Simulation summary

r²SCAN+rVV10 with HSE06 band edges predicts that Pnma Sr2Si(001) on Pnma LaAsTe(100) has a conduction band offset (Sr2Si relative to LaAsTe) of 0.26 eV.

r²SCAN+rVV10 with HSE06 band edges predicts that Pnna BiTaO4(010) on Pnna BiNbO4(010) has a conduction band offset (BiTaO4 relative to BiNbO4) of 0.15 eV.